First-principles data

SnPd [P6_3/mmc] was studied in r2SCAN, where its volume of the unit cell (Z = 2) equals 80.48 Å³. Within r2SCAN, La31SnO32Se8S16 [Cm] is found to have a volume of the unit cell of 7220 Å³ and a number of formula units Z of 4. Within SevenNet-0 (machine-learned potential), Ac2HfN2Se2 [I4/mmm] is found to have a volume of the unit cell of 297.5 Å³, a number of formula units Z of 2 and a volume per atom of 21.25 Å³. Within PBEsol, TiHf2CN2 [P-3m1] is found to have a volume of the unit cell (6 atoms) of 66.09 Å³ and a volume per atom of 11.01 Å³. Within r2SCAN, Zn4AgLa5 [P4/mmm] is found to have a volume of the unit cell (10 atoms) of 266.9 Å³ and a volume per atom of 26.69 Å³. TlHgGd [P6_3/mmc] was studied in PBE, where its volume of the unit cell equals 159.1 Å³ and its number of formula units Z equals 2. ScNi4Co [F-43m] was studied in r2SCAN, where its volume of the unit cell equals 295.5 Å³ and its number of atoms in the cell equals 24. Within PET-OMAD-S (machine-learned potential), PbGaSc3 [Pm-3m] is found to have a volume of the unit cell (Z = 1) of 124.9 Å³.